Calculated properties

- Ca2Ir4ZnSi3 (space group P-4m2, #115), Al-for-Si substitution (4-fold site), site fraction 1/9: r2SCAN-L density of states within about 0.4 eV of the Fermi level 0.330 states/eV per atom
- InSiP3 (space group Pnma, #62), S-for-P substitution, Wyckoff position 4c at (0.13, 0.25, 0.1), growth conditions giving the defect its lowest formation energy: r2SCAN with HSE06 band edges formation energy with Fermi level at valence band top (charge +1) 0.45 eV, formation energy with Fermi level at valence band top (charge 0) 0.95 eV, formation energy with Fermi level at valence band top (charge -1) 1.64 eV
- NaTlMgCl6 (space group P-31c): r2SCAN + spin-orbit coupling valence spin splitting 0.00 meV, valence spin splitting coefficient α 0.00 eV Å, conduction spin splitting 0.00 meV, conduction spin splitting coefficient α 0.00 eV Å
- Rb3BiS3 (space group P213, #198): r2SCAN+rVV10 electrons per atom (filled shells, Rb 4p) 6.0, band centre from the valence band top (filled shells, Rb 4p) -10.01 eV, electrons per atom (filled shells, Bi 6s) 1.8, band centre from the valence band top (filled shells, Bi 6s) -9.88 eV, electrons per atom (filled shells, Bi 6p) 2.5, electrons per atom (filled shells, S 3p) 5.0
- Pd8GeP2 (space group C2/m): r²SCAN reflectance (450 nm) 47 %, reflectance (550 nm) 54 %, reflectance (633 nm) 55 %, reflectance (650 nm) 56 %
- Ni3InSnSe2 (space group R-3m, #166), neutral Sn antisite on the In site, 28-atom simulation cell: HSE06 density of states within about 0.4 eV of the Fermi level 0.305 states/eV per atom
- CaPt3O6 (space group Cmmm, #65): HSE06 + spin-orbit coupling undoped conductivity over relaxation time (a, 600 K) 0.00029 ×10¹⁸ per Ω m s, undoped conductivity over relaxation time (a, 900 K) 0.010 ×10¹⁸ per Ω m s, undoped conductivity over relaxation time (b, 600 K) 0.00036 ×10¹⁸ per Ω m s, undoped conductivity over relaxation time (b, 900 K) 0.014 ×10¹⁸ per Ω m s, undoped conductivity over relaxation time (c, 600 K) 0.0032 ×10¹⁸ per Ω m s, undoped conductivity over relaxation time (c, 900 K) 0.14 ×10¹⁸ per Ω m s
- Na3TlCl6 (space group C2, #5): r2SCAN+rVV10 energy above hull 4 meV/atom, cohesive energy 3.02 eV/atom, density 3.18 g/cm³, formation energy with spin-orbit coupling -1.651 eV/atom
- Fm-3m Cu(110) on P3121 Te(10-10): r2SCAN+rVV10 shortest distance across 2.55 Å, interface dipole 0.21 eV
- Nb4Co3Ir (space group I4/mmm, #139): HSE06 bulk modulus 239 GPa
- Pd7BiAs2 (space group Fmmm, #69), neutral Pd antisite on the As site, 30-atom simulation cell: r²SCAN density of states within about 0.4 eV of the Fermi level 0.481 states/eV per atom
- BiInSe3 (space group Cmc21, #36): HSE06 + spin-orbit coupling undoped carriers of each sign (600 K) 4.3e+14 per cm³, undoped carriers of each sign (900 K) 5e+16 per cm³
- PaRhAl5(113) slab (space group P4/mmm, #123): r²SCAN work function 3.92 eV
- Ag6In3Ga2 (space group P-1, #2): r²SCAN field gradient Vzz (Ga) -7.27 ×10²¹ V/m², field gradient's asymmetry (Ga) 0.85, quadrupole coupling size (Ga) 30.0 MHz, highest NQR line (Ga) 16.8 MHz
- Lu2O3 (space group Ia-3): rVV10 lattice constant a 10.492 Å [experiment: a = 10.39 Å (D5_3 (bixbyite type), diffraction)]
- RhPdP(101) slab (space group Pnma, #62), terminated by Pd over P: r²SCAN work function 4.77 eV
- Fr2PtF6 (space group Fm-3m, #225): r²SCAN (remark: doubtful) hole mass (harmonic mean over directions) 5.790 m_e
- Co2Ni2GePb (space group P4mm, #99): AM05 computed band gap 0.00 eV
- SrCaSi (space group Pnma, #62), N-for-Si substitution: HSE06 transition level above valence band (+1/0) 0.72 eV, transition level below conduction band (+1/0) 0.14 eV
- HgV2O6 (space group C2/m, #12): r2SCAN+rVV10 density 6.11 g/cm³, energy above competing phases 6 meV/atom, cohesive energy 5.15 eV/atom
- ZnTiO3 (space group Pnma), on the lattice of ZnZrO3: HSE06+BSE binding energy of the lowest direct exciton 0.420 eV, refractive index at 589 nm with excitons 2.643
- Na2MgCl4 (space group Cmmm, #65): DD-RSH-CAM computed smallest direct gap 9.055 eV
- C7H7Ag2BrO8S (space group P-1, #2): r2SCAN+rVV10 energy above hull 210 meV/atom, cohesive energy 4.62 eV/atom, density 3.13 g/cm³
- BaZrF6 (space group P21/c, #14), neutral vacant F site, 4e (0.43, 0.6, 0.86), F-rich environment: r²SCAN unrelaxed formation energy 6.38 eV, change of net moment 1 μB